Simulation summary

rhombohedral In3VO6 in No. 148 | DFT-r2SCAN | energy above hull 38 meV/atom | cohesive energy 4.90 eV/atom | states at Fermi level 0.01 per eV per atom | unenhanced Sommerfeld coefficient 0.2 mJ/(mol K²) | density 6.59 g/cm³
orthorhombic Ta3CP in No. 63 | DFT-r2SCAN | energy above hull 74 meV/atom | cohesive energy 7.73 eV/atom | states at Fermi level 0.48 per eV per atom | unenhanced Sommerfeld coefficient 5.60 mJ/(mol K²) | density 14.01 g/cm³ | formation energy with spin-orbit coupling -0.757 eV/atom
Co2AuTe4 in Fd-3m | DFT-r2SCAN | energy above hull 0.0 meV/atom | cohesive energy 3.29 eV/atom | states at Fermi level 0.32 per eV per atom | unenhanced Sommerfeld coefficient 5.25 mJ/(mol K²) | density 8.44 g/cm³ | formation energy with spin-orbit coupling -0.150 eV/atom
Sc6CuZn3 in P21/m | DFT-r2SCAN | energy above hull 55 meV/atom | cohesive energy 3.51 eV/atom | states at Fermi level 0.77 per eV per atom | unenhanced Sommerfeld coefficient 18.2 mJ/(mol K²) | density 4.54 g/cm³